First-principles data

Meep, on r2SCAN with the gap of HSE06 predicts that Ge4SiO4TeSe5 [C2] has a WGP extinction ratio at 193 nm of 41.6 dB and a 193 nm transmittance as a wire-grid polarizer of 26 %.